With DFT-r2SCAN, we obtain for La3SbSe2 in Immm a width of the hyperbolic range of photon energy of 0.00 eV, a chroma C* of 1, a lightness L* of 56, a redness a* of -1, a yellowness b* of 0.0 and a least plasma energy over polarisations of 4.16 eV.
Calculations on hexagonal Ag2Ta2(P2O7)3 in P63/m with DFT-r2SCAN yield a field gradient Vzz (Ta) of 1.99 ×10²¹ V/m², a field gradient's asymmetry (Ta) of 0.00, a quadrupole coupling size (Ta) of 152 MHz, a highest NQR line (Ta) of 32.6 MHz, a field gradient Vzz (P) of -5.44 ×10²¹ V/m² and a field gradient's asymmetry (P) of 0.59.
Calculations on tetragonal Ti2RhAu in P4/mmm with DFT-r2SCAN yield an absorption of a small sphere in water (400 to 700 nm) of 16 μm²/μm³ and an absorption of a small sphere in water (700 to 1350 nm) of 4.7 μm²/μm³.
With DFT-r2SCAN, we obtain for Mg4Pt5Cu in P4/mmm a permittivity at 633 nm (ε1) of -7.5 and a permittivity at 633 nm (ε2) of 19.
Calculations on monoclinic KBiW2O8 in C2/c with DFT-r2SCAN yield a mean phonon frequency (K) of 107 cm-1, a mean phonon frequency (Bi) of 93 cm-1, a mean phonon frequency (W) of 198 cm-1 and a mean phonon frequency (O) of 443 cm-1.
With DFT-r2SCAN, we obtain for orthorhombic Pt2InGa in Pmmn a mean ε2 of the transitions between bands from 800 to 2500 nm of 20.4, a mean absorption of a small sphere in water from 700 to 1350 nm of 7.1 μm² per μm³ and a mean absorption of a small sphere in water from 400 to 700 nm of 15.7 μm² per μm³.
Calculations on monoclinic NiPS in P21/c with DFT-HSE06 yield a calculated gap of one spin of 1.57 eV.
Calculations on trigonal Tl2S in P31m with r2SCAN+rVV10 shifted to the HSE06 gap yield a refractive index at 589 nm (across c) of 4.17 and a refractive index at 589 nm (along c) of 5.00.
Calculations on Ca5AuSn4 in P4/mmm with DFT-r2SCAN yield a states at the Fermi level of 0.37 per eV per atom.
With DFT-r2SCAN, we obtain for Rh2In3 in Immm an electrons per atom (filled shells, Rh 4d) of 8.5, a band centre from the Fermi level (filled shells, Rh 4d) of -2.40 eV, an electrons per atom (filled shells, In 5s) of 1.0, a band centre from the Fermi level (filled shells, In 5s) of -6.08 eV, an electrons per atom (filled shells, In 5p) of 1.9 and a band centre from the Fermi level (filled shells, In 5p) of -3.82 eV.
Calculations on orthorhombic YGe3 in Cmcm with DFT-r2SCAN yield a resistivity times mean free path along worst axis of 41.3 ×10⁻¹⁶ Ω m².
With DD-RSH-CAM, we obtain for the Lu_Sr defect in orthorhombic SrLu2O4 in Pnma (remark: further charges may be stable) a transition level above valence band (+1/-1) of 6.24 eV and a transition level below conduction band (+1/-1) of 0.54 eV.
With DFT-r2SCAN, we obtain for cubic PtAgZn2 in Fm-3m a mean Bader basin volume (Pt) of 20.6 Å³, a mean Bader basin volume (Ag) of 15.9 Å³ and a mean Bader basin volume (Zn) of 11.3 Å³.
Calculations on rhombohedral Ga3Al2P2Sb3 in R3m with DFT-HSE06 yield a lattice constant a of 4.149 Å, a lattice constant c of 51.04 Å, a density of 4.521 g/cm³, a mean distance to the nearest neighbour of 2.484 Å, a shortest distance from P to its first shell of neighbours of 2.377 Å and a longest distance from P to its first shell of neighbours of 2.487 Å.
With DFT-r2SCAN, we obtain for monoclinic Cu2Au2Zn7 in C2/m a states at the Fermi level of 0.20 per eV per atom.
Calculations on hcp Cd with DFT-r2SCAN yield a bulk modulus of 48 GPa. As measured, it has a bulk modulus of 47.1 GPa.
Calculations on SrAuAl2Ge in I4mm with DFT-PBEsol yield a density of states within about 0.2 eV of the Fermi level of 0.252 states/eV per atom.
Calculations on tetragonal Ca2Y4Sb3N2 in I4/mmm with r2SCAN+rVV10 yield a volume of 24.8 Å³ per atom.
Calculations on Sr2AgSbO6 in P21/c with DFT-r2SCAN yield an electron mass (along b) of 1.1 m_e and an electron mass (at 8° from the normal to the bc plane) of 17 m_e.
Calculations on cubic MgHf3 in Pm-3m with DFT-r2SCAN (remark: with spin-orbit coupling) yield an energy above competing phases of 111 meV/atom.
With r2SCAN with HSE06 band edges, we obtain for Ga3Hf/a-HfSiO4 (remark: a learned potential made the glass; doubtful) a hole barrier of 4.653 eV.
Calculations on tetragonal Cr3CoIr4 in I4/mmm with DFT-r2SCAN yield a mean Bader basin volume (Cr) of 9.3 Å³, a mean Bader basin volume (Co) of 10.0 Å³ and a mean Bader basin volume (Ir) of 17.1 Å³.
With DFT-r2SCAN, we obtain for cubic Cu6GeMoS8 in F-43m a bulk modulus of 86 GPa.
Calculations on trigonal TiW2 in P-3m1 with DFT-r2SCAN yield a field gradient Vzz (Ti) of 1.32 ×10²¹ V/m², a field gradient's asymmetry (Ti) of 0.04, a quadrupole coupling size (Ti) of 7.91 MHz, a highest NQR line (Ti) of 1.69 MHz, a field gradient Vzz (W) of -2.26 ×10²¹ V/m² and a field gradient's asymmetry (W) of 0.25.
With DFT-HSE06, we obtain for a (100) slab of monoclinic Au6Ag2Zn3 in C2/m (thickness t = 9.2 Å) (remark: doubtful: it includes the strain energy of another functional's geometry) a surface energy of 1.01 J/m².
Calculations on trigonal Mg3Bi2 with r2SCAN+rVV10 yield an energy of formation of -0.31 eV per atom. Measurements on it find a formation enthalpy of -155 kJ/mol (La2O3 type (D5_2), 298 K).
With r2SCAN+U shifted to the HSE06 gap, we obtain for monoclinic Ca2CoTaO6 in P21/m a refractive index at 589 nm (at 35° from a) of 2.19, a refractive index at 589 nm (at 35° from c) of 2.21 and a refractive index at 589 nm (along b) of 2.46.
With DFT-r2SCAN, we obtain for the (0001) surface of Hf4TaC5 in R-3m (ending in C over Ta) a work function of 7.02 eV.
With r2SCAN with HSE06 band edges, we obtain for the Ba_Rb defect in monoclinic Rb2NaAl6F21 in C2 (in the growth limit that most favours this defect) (remark: further charges may be stable; By its imaginary polar vibration the perfect crystal would distort at 0 K, and these numbers are for the undistorted form) a formation energy with Fermi level in mid gap of -1.59 eV.
Calculations on orthorhombic Mo2SiGe in Amm2 with DFT-PBEsol yield a density of states within about 0.2 eV of the Fermi level of 0.540 states/eV per atom, a shear modulus (Hill average) of 101.3 GPa, a Young's modulus (Hill average) of 261.6 GPa, a Drude plasma energy (mean over directions) of 3.579 eV, a resistivity times mean free path, ρλ (mean over directions) of 15.86 10⁻¹⁶ Ω m² and a Poisson's ratio (Hill average) of 0.292.
With DFT-r2SCAN, we obtain for monoclinic Ti2Ta4Si3C3 in C2/c a states at Fermi level with spin-orbit coupling of 0.44 per eV per atom and a cohesive energy with spin-orbit coupling of 7.03 eV/atom.
With r2SCAN+SOC, we obtain for tetragonal Au3Pt in I4/mmm a density of states within about 0.2 eV of the Fermi level of 0.338 states/eV per atom and a mean Fermi velocity of 8.356 10⁵ m/s.